At the r2SCAN level, La2MnIr3Sb4 (space group P-4m2, #115) shows a plasma frequency of 3.40 eV, a rms Fermi velocity of 4.84 ×10⁵ m/s, a resistivity times mean free path of 22.3 ×10⁻¹⁶ Ω m², a lowest plasma frequency of 2.14 eV, a highest plasma frequency of 3.87 eV and a resistivity times mean free path along best axis of 17.4 ×10⁻¹⁶ Ω m². According to SCAN0, PbSnMgTe3 (space group Imm2) has a theoretical smallest direct gap of 1.833 eV. According to r2SCAN, the Mössbauer hyperfine parameters of 121Sb in K3YSb2O6 (space group P-3m1, #164) has an isomer shift against InSb (Sb) of 0.64 mm/s, a quadrupole coupling (Sb) of 13.91 mm/s, a field gradient Vzz (Sb) of -31.7 ×10²¹ V/m² and a field gradient's asymmetry (Sb) of 0.00. At the r2SCAN level, the Mössbauer hyperfine parameters of 193Ir in Hf2IrGa2 (space group P4/mnc, #128) shows an isomer shift against Ir metal (Ir) of -0.15 mm/s. According to r2SCAN, Ni2Pt2Cu3 (space group C2/m) has a mean Bader charge (Ni) of 0.27 e, a mean Bader charge (Pt) of -0.63 e and a mean Bader charge (Cu) of 0.24 e. According to r2SCAN+rVV10, LiZn2InS4 (space group I-42m) has a bulk modulus of 61 GPa. At the r2SCAN+U level, Fr2K4Fe2O5 (space group C2/m, #12) shows an energy above hull of 0.0 meV/atom, a density of 4.69 g/cm³ and a formation energy with spin-orbit coupling of -1.467 eV/atom. According to r2SCAN+rVV10, CsSbBr4 (space group P21/c) has an energy above hull of 36 meV/atom, a cohesive energy of 2.74 eV/atom, a density of 4.26 g/cm³ and a formation energy with spin-orbit coupling of -1.154 eV/atom.